Simulation summary

Zr-W compound Zr5W in No. 8 by r2SCAN → calculated bandgap energy 0.00 eV
tin titanium sulfide Sn2TiS6 in No. 12, at the lattice parameters of Sn2TiSe6 by LDA → calculated bandgap energy 0.00 eV
Na2LiH3I2ClBr3 in P1 by HSE06 → calculated bandgap energy 4.91 eV
Ba3TiO5 in I4/mcm by HSE06 → calculated bandgap energy 4.13 eV